DFT-PBE gives ZrOSe in #115 (remark: doubtful: it relaxed to a cell whose proportions differ from the given one's by over 8%) a volume of the conventional unit cell of 140.6 Å³, a number of atoms in the cell of 6 and a volume per atom of 23.44 Å³.
DFT-r2SCAN predicts that CdPbSrO₂Cl₂ in #8 has a volume of the conventional unit cell (Z = 2) of 303.0 Å³.
DFT-PBE predicts that PbGa in I-4m2 has a volume of the conventional unit cell (Z = 2) of 106.8 Å³.
PET-MAD-S 1.6 (machine-learned potential) gives HfTi₃Sn₂ intermetallic in #156 a volume of the conventional unit cell of 227.7 Å³ and a number of formula units Z of 2.
MACE-MPA-0 (machine-learned potential) gives AsTaO₄ in #52 a volume of the conventional unit cell (Z = 4) of 334.0 Å³.
DFT-HSE06 predicts that monoclinic lanthanum vanadate has a volume of the conventional unit cell of 333.8 Å³ and a number of formula units Z of 4.
vdW-DF3-opt1 predicts that Ag₃Ga intermetallic in #221 has a volume of the conventional unit cell (Z = 1) of 66.73 Å³ and a volume per atom of 16.68 Å³.
SevenNet-0 (machine-learned potential) gives HfTa₂Al₄ intermetallic in #139 a volume of the conventional unit cell (Z = 2) of 249.5 Å³.